CaTiP2O6 (P-1) was studied in r2SCAN+U, where its unit cell volume equals 517.6 Å³ and its number of formula units Z equals 4.

Within HSEsol, trigonal CsSnSb (P3m1, trigonal) is found to have a unit cell volume of 119.3 Å³, a number of formula units Z of 1 and a volume per atom of 39.76 Å³.

Within DFT-PBE, PtCdPb (Imma) is found to have a unit cell volume (12 atoms) of 272.0 Å³.

Ti2Co5NiAl4 (I4/mmm) was studied in DFT-HSE06, where its unit cell volume (Z = 2) equals 283.1 Å³.